wurtzite gallium nitride [P6<sub>3</sub>mc, no. 186], complex formed by substitutional carbon on the gallium site and substitutional tin on the gallium site | HSE06 | binding energy (positive if they attract) (Fermi level at the valence band's top): -0.50 eV | binding energy (positive if they attract) (Fermi level at mid-gap): -0.34 eV | binding energy (positive if they attract) (Fermi level at the conduction band's bottom): 1.71 eV | binding energy (positive if they attract) (between neutral defects): 1.71 eV
triclinic GaC<sub>4</sub>N<sub>2</sub>H<sub>4</sub>I<sub>3</sub> [P-1, no. 2] | r²SCAN+rVV10 | energy above hull: 204 meV/atom | cohesive energy: 4.24 eV/atom | density: 3.29 g/cm³ | formation energy with spin-orbit coupling: -0.156 eV/atom
monoclinic Be<sub>2</sub>ZnSe<sub>3</sub> [Cc, no. 9], selenium vacancy, site 4a at 0.14 0.1 0.39 | r²SCAN with HSE06 band edges (remark: further charges may be stable) | emission width at 300 K (electron capture at charge +2): 0.50 eV
triclinic AlGaBAs<sub>2</sub>P [P1, no. 1], P1 order with 56% unlike pairs | HSE06 | energy relative to the C2 order: -0.396 meV/atom
monoclinic PuCdLi<sub>2</sub>Cl<sub>8</sub> [P2/m, no. 10] | r²SCAN+rVV10 | theoretical band gap: 1.06 eV
orthorhombic PuK<sub>2</sub>Cl<sub>5</sub> [Pnma, no. 62] | r²SCAN+U | formation energy: -2.40 eV/atom
LaAu2ZnSn [P4/nmm, tetragonal] | mBEEF (remark: doubtful) | density of states within about 0.2 eV of the Fermi level: 0.292 states/eV per atom
GdC2 [I4/mmm] | r²SCAN | resistivity times mean free path along worst axis: 12.8 ×10⁻¹⁶ Ω m²
rhombohedral ordered In<sub>0.5</sub>Al<sub>0.5</sub>O [R-3m, no. 166] | r²SCAN | shear modulus: 101 GPa | Young's modulus: 253 GPa
TiTe5 [Cmcm], (041) surface, ending in Te over Te, half a plane of Ti, Te, 2 Te, Te and 2 Te | r²SCAN+rVV10 | surface energy: 0.25 J/m2
monoclinic VNbSe<sub>6</sub> [Pm, no. 6], double counting: fixed, bands: pbesol, kelvin: 600 | PBEsol+DMFT at 600 K with a fixed double counting | magnetic ions' share of the states at the poorer edge of the gap by DMFT, taken as 0 if there is no gap or a wide band sets it: 0.00 %
rhombohedral Y<sub>4</sub>Si<sub>3</sub>S<sub>12</sub> [R3c, no. 161] | r²SCAN | electron effective mass: 1.60 m_e